According to r2SCAN+rVV10, RbPtUSe3 [Cmcm] has a U spin moment magnitude (with SOC) of 1.62 μB.

According to r2SCAN+rVV10, BaSrMnTe3 [No. 63] has a Mn spin moment magnitude (with SOC) of 4.30 μB.

At the r²SCAN level, Cu2Te2O5Cl2 [P-4] shows a Cu spin moment magnitude (with SOC) of 0.64 μB.

At the r²SCAN level, Ni2IrPt [No. 123] shows a Ni spin moment magnitude (with SOC) of 0.75 μB.

At the r²SCAN level, Y2BiNpO8 [No. 65] shows a Np spin moment magnitude (with SOC) of 1.00 μB.

At the r²SCAN level, NaPtO3 [No. 148] shows a Pt spin moment magnitude (with SOC) of 0.30 μB, an O spin moment magnitude (with SOC) of 0.16 μB and a spin contribution to the total magnetic moment with SOC of 0.92 μB per formula unit.

At the r²SCAN level, U4Tc7Si6 [No. 229] shows a U spin moment magnitude (with SOC) of 0.58 μB, a Tc spin moment magnitude (with SOC) of 0.13 μB and a spin contribution to the total magnetic moment with SOC of 1.88 μB per formula unit.

According to r²SCAN, Li2HgRhF8 [No. 65] has a Rh spin moment magnitude (with SOC) of 0.55 μB.

According to r2SCAN+rVV10, UI4Br [No. 2] has a U spin moment magnitude (with SOC) of 1.20 μB.

According to r²SCAN, EuSn(PO4)2 [No. 12] has a Eu spin moment magnitude (with SOC) of 6.76 μB and a spin contribution to the total magnetic moment with SOC of 6.96 μB per formula unit.

At the r2SCAN+rVV10 level, BiUSe4 [No. 12] shows a U spin moment magnitude (with SOC) of 1.23 μB.

According to r2SCAN+rVV10, CsGd2Ag3Te5 [No. 63] has a Gd spin moment magnitude (with SOC) of 6.99 μB.

According to r2SCAN+rVV10, Na2TaCl6 [No. 14] has a Ta spin moment magnitude (with SOC) of 0.53 μB and a spin contribution to the total magnetic moment with SOC of 0.97 μB per formula unit.

At the r²SCAN level, Ba2LaPuO6 [P21/c] shows a Pu spin moment magnitude (with SOC) of 2.57 μB.

According to r2SCAN+U, Cu2NiTaO6 [P1] has a Ni spin moment magnitude (with SOC) of 1.69 μB.

At the r²SCAN level, Ca4PuS5 [No. 139] shows a Pu spin moment magnitude (with SOC) of 4.92 μB.